{"compound": "Hf2CoIrBi2", "space_group": "Pm", "method": "r²SCAN shifted to the HSE06 gap with spin–orbit coupling", "refractive index at 589 nm for light polarized at 28° to a": 5.11, "refractive index along the b axis at 589 nm": 5.11, "index of refraction at 589 nm for light polarized 38° from the c-axis": 5.19}
{"compound": "Ni3Sn2V(PO4)6", "space_group": "R3", "method": "r²SCAN+U shifted to the HSE06 gap", "ordinary refractive index at 589 nm": 1.83, "nc(589 nm)": 1.89}
{"compound": "C13H16S5", "space_group": "P2_1", "method": "r²SCAN+rVV10 shifted to the HSE06 gap", "index of refraction at 589 nm for light polarized 31° from the c-axis": 1.75, "refractive index at 589 nm for light polarized at 15° to a": 2.04, "refractive index along the b axis at 589 nm": 2.25}
{"compound": "Cd(NH3)2Br2", "space_group": "C2/m", "method": "r²SCAN+rVV10 shifted to the HSE06 gap", "refractive index at 589 nm for light polarized at 12° to a": 1.75, "refractive index along the b axis at 589 nm": 1.81, "index of refraction at 589 nm for light polarized 12° from the c-axis": 1.83}
{"compound": "SrRuF6", "space_group": "C2", "method": "r²SCAN shifted to the HSE06 gap", "RI (λ = 589 nm, ⊥ ab plane)": 1.57, "refractive index along the b axis at 589 nm": 1.59, "na(589 nm)": 1.60}
{"compound": "Li4NiPtO6", "space_group": "C2", "method": "r²SCAN+U shifted to the HSE06 gap", "RI (λ = 589 nm, ⊥ ab plane)": 2.54, "refractive index along the b axis at 589 nm": 2.92, "na(589 nm)": 2.97}
{"compound": "C8H24FeGe4N2S10", "space_group": "I-4", "method": "r²SCAN+rVV10 shifted to the HSE06 gap", "ordinary refractive index at 589 nm": 2.01, "nc(589 nm)": 1.97}
{"compound": "Cs2SnI2Cl4", "space_group": "I4/mmm", "method": "r²SCAN+rVV10 shifted to the HSE06 gap", "ordinary refractive index at 589 nm": 1.92, "nc(589 nm)": 2.10}